Computed values

C14H36Cd2Cl8N6 in P-1 | r²SCAN+rVV10 | conduction-band effective mass 1.90 m0
BaAu6Al in R-3m | DFT (r2SCAN) | unscreened Drude plasma energy 4.39 eV | lowest principal unscreened plasma frequency 2.28 eV | −ε′/ε″ (633 nm) 0.22 | α$_{s}$ (opaque sample) 38 % | VLT (10 nm film) 26 % | width of the energy range where the principal components of Re ε differ in sign 0.00 eV
CuZr$_{6}$N$_{4}$ (copper zirconium nitride) in No. 63 | DFT (r2SCAN) | plasma energy ħω_p 2.88 eV | Fermi-surface rms average of v$_{F}$ 3.72 ×10⁵ m/s | product of resistivity and mean free path 23.8 ×10⁻¹⁶ Ω m² | ħω_p,min 2.69 eV | ω$_{p}$,max 3.02 eV | resistivity × MFP along the best axis 23.0 ×10⁻¹⁶ Ω m²
S1 Se2 Te1 Ti2 in No. 156 | rVV10 | lowest optical-branch frequency at the BZ center (negative for an imaginary mode) 27.11 cm-1
Ga13 O6 Se9 in No. 5 | DFT (r2SCAN) | volume per atom 20.3 Å³ per atom
U-Pt-Sn compound UPt$_{2}$Sn in No. 194, Ga substituting for Sn, 1 out of 8 | DFT-PBEsol | density of states N(E) averaged over approximately E$_{F}$ ± 0.4 eV 1.643 states/eV per atom | spin polarization ratio near the Fermi energy 40.28 % | net magnetic moment of the simulation cell (spin only) 10.79 μ_B | largest local spin magnetic moment μ$_{spin}$ 1.306 μ_B
Hf-Mo-Zn compound Hf$_{3}$Mo$_{2}$Zn in No. 65 | DFT (r2SCAN) | elastic stiffness C44 61.7 GPa | elastic stiffness C55 58.3 GPa | elastic stiffness C66 56.0 GPa
BaAg$_{2}$Se$_{2}$ (barium silver selenide) in No. 164, in the SrAg$_{2}$Se$_{2}$ lattice | DFT (r2SCAN) | calculated min. direct gap 1.216 eV